Calculated properties

With r2SCAN with HSE06 band edges, we obtain for the a-SiO2–Al3Cr interface (remark: a learned potential made the glass; doubtful) a p-type SBH of 5.321 eV.

With r2SCAN with HSE06 band edges, we obtain for the a-HfO2–crystalline Os3Ti interface (remark: a learned potential made the glass; doubtful) a p-type SBH of 3.571 eV.

With r2SCAN with hybrid band edges, we obtain for the 4H-SiC/a-P0.6Ti0.4O2.3 interface (remark: a learned potential made the glass) a ΔEv (hole barrier) of 2.124 eV.

Calculations on crystalline HfTaC2 on amorphous Al2O3 with r2SCAN with HSE06 band edges (remark: a learned potential made the glass; doubtful) yield a p-type SBH of 4.651 eV.

Calculations on Pb2ZrTiO6(110) [perovskite (100)] contacted by TiAl(110) with r2SCAN+rVV10 with HSE06 band edges (remark: this method failed a lab check: a barrier's change between two metals on one substrate) yield a p-type SBH of 3.21 eV.

With r2SCAN with HSE06 band edges, we obtain for the a-HfSiO4–NiZr interface (remark: a learned potential made the glass; doubtful) a p-type SBH of 4.846 eV.

Calculations on W(100)/BiOI monolayer with r2SCAN+rVV10 with HSE06 band edges (remark: the sheet didn't stay whole; this method failed a lab check: a barrier's change between two contacts, against spectra) yield a p-type SBH of 2.732 eV.

With r2SCAN with hybrid band edges, we obtain for the 4H-SiC/a-Ba0.9Lu0.1O1.05 interface (remark: a learned potential made the glass) a ΔEv (hole barrier) of 1.059 eV.

With r2SCAN with hybrid band edges, we obtain for the GaN/a-Al0.9Sn0.1O1.13N0.28 interface (remark: a learned potential made the glass) a ΔEv (hole barrier) of 0.535 eV.

Calculations on the a-HfSiO4–crystalline Zr3AlC4 interface, with 7 interfacial O atoms per nm² with r2SCAN with HSE06 band edges (remark: a learned potential made the glass; doubtful) yield a p-type SBH of 4.713 eV.

Calculations on the a-HfO2–crystalline Hf3NbN4 interface with r2SCAN with HSE06 band edges (remark: a learned potential made the glass; doubtful) yield a p-type SBH of 4.446 eV.

With r2SCAN with HSE06 band edges, we obtain for the a-ZrO2–crystalline Mo3WC4 interface, with 7 interfacial O atoms per nm² (remark: a learned potential made the glass; doubtful) a p-type SBH of 3.602 eV.